Calculations on CsTaAsPO8 in Cm with SevenNet-l3i5 (machine-learned potential) yield a volume of the conventional unit cell of 438.7 Å³ and a number of atoms in the cell of 24.
Calculations on Ca2SOCl2 in C2 with LDA yield a unit cell volume (12 atoms) of 249.3 Å³ and a volume per atom of 20.78 Å³.
With r²SCAN+U, we obtain for Na2Ni5O10 in P-1 a cell volume V (Z = 1) of 190.7 Å³.
Calculations on BaCoN in Pnma with r2SCAN yield a conventional cell volume (Z = 4) of 249.2 Å³.